[r²SCAN] Ca3Cd2Cu2As4 in P-3m1: conventional cell volume (11 atoms) = 238.4 Å³, volume per atom = 21.67 Å³
[HSE06] perovskite CuF3K in No. 140: unit cell volume = 277.0 Å³, number of formula units Z = 4, volume per atom = 13.85 Å³
[r²SCAN+D3(BJ)] SeTa2 in No. 129: cell volume = 112.1 Å³, number of atoms in the cell = 6
[r²SCAN] HgZnF4 in I41/a: volume of the unit cell (24 atoms) = 313.2 Å³, volume per atom = 13.05 Å³
[PBE] C5NbTa2V2 in No. 8: cell volume = 209.7 Å³, number of formula units Z = 2
[SevenNet-0 (machine-learned potential)] AlBGaSb3 in No. 156: conventional cell volume = 151.4 Å³, number of formula units Z = 1
[rev-vdW-DF2] Mg2O5Sb2 in No. 164: cell volume (9 atoms) = 118.2 Å³
[r²SCAN+rVV10] BeRaSe2 in No. 14: unit cell volume = 431.4 Å³, number of atoms in the cell = 16
[r²SCAN+rVV10] layered hexagonal NSc: volume of the unit cell = 53.73 Å³, number of formula units Z = 2
[SCAN+rVV10] F2GeSr2Te2 in No. 115: unit cell volume (Z = 1) = 180.3 Å³, volume per atom = 25.75 Å³
[SevenNet-0 (machine-learned potential)] Al3GeLa2 in No. 25: conventional cell volume = 146.4 Å³, number of atoms in the cell = 6
[PBEsol] chalcopyrite AgAlSe2: cell volume (16 atoms) = 385.2 Å³
[PBEsol] AsGaS4 in No. 82: volume of the conventional unit cell = 279.1 Å³, number of formula units Z = 2
[SevenNet-l3i5 (machine-learned potential)] Na6OTe2 in No. 164: unit-cell volume (9 atoms) = 215.0 Å³, volume per atom = 23.89 Å³
[PET-MAD-S 1.6+D3(BJ) (machine-learned potential)] Ag3Cu5O4 in No. 8: unit cell volume = 338.8 Å³, number of formula units Z = 2
[PET-MAD-S 1.6 (machine-learned potential)] Cd2SSe in No. 186: unit cell volume = 216.2 Å³, number of atoms in the cell = 8
[PBEsol] Al3Li4SnSr4 in No. 156: cell volume V (12 atoms) = 330.7 Å³, volume per atom = 27.56 Å³
[MACE-MPA-0 (machine-learned potential)] Li4In2AlAs in C2/m: volume of the conventional unit cell = 287.5 Å³, number of atoms in the cell = 16
[PBEsol+D3(BJ)] GaLi2 in No. 63: unit cell volume (12 atoms) = 170.7 Å³
[PET-OMat-S (machine-learned potential)] B1 NZr: volume of the unit cell = 97.07 Å³, number of atoms in the cell = 8
[r²SCAN] Ba6Cd2In in No. 69: unit cell volume (Z = 4) = 1716 Å³
[PET-OMat-S (machine-learned potential)] CrB-type BNb: cell volume (8 atoms) = 92.60 Å³
[RPBE+D3] Bi2STe2 in No. 160: conventional cell volume (hexagonal axes) = 480.0 Å³, number of formula units Z = 3
[r²SCAN] CaFeIn in I4/mmm: volume of the conventional unit cell (156 atoms) = 3622 Å³, volume per atom = 23.22 Å³
[BLYP] Al3As2Ga3Sb4 in No. 25: volume of the conventional unit cell (Z = 1) = 358.5 Å³
[LDA] MgGa2Se3Te in P1: unit cell volume (7 atoms) = 181.4 Å³, volume per atom = 25.91 Å³
[GFN1-xTB (tight binding)] InAl7As8 in Pmm2: volume of the unit cell (16 atoms) = 355.1 Å³, volume per atom = 22.20 Å³
[r²SCAN+SOC] P2Rh3 in No. 115: unit cell volume (5 atoms) = 69.45 Å³
[r²SCAN] C4Ti3V in No. 166: unit-cell volume (hexagonal axes) = 235.0 Å³, number of formula units Z = 3
[PBEsol] F2K in No. 139: conventional cell volume = 98.45 Å³, number of formula units Z = 2
[PBEsol] Fe4MnNi in No. 38: volume of the unit cell = 131.1 Å³, number of atoms in the cell = 12, volume per atom = 10.92 Å³
[r²SCAN] RbGd(SO4)2 in P2/c: unit cell volume = 355.4 Å³, number of atoms in the cell = 24, volume per atom = 14.81 Å³